{"formula": "CsKAuP", "sg": "Ama2", "xc": "MACE-MPA-0 (machine-learned potential)", "remark": "doubtful: it relaxed to a cell whose proportions differ from the given one's by over 8%", "volume of the conventional unit cell (Z = 4) [Å³]": 545.2}
{"formula": "LaPd6Si3", "sg": "#90", "xc": "DFT-r2SCAN", "conventional cell volume [Å³]": 342.6, "number of formula units Z": 2, "volume per atom [Å³]": 17.13}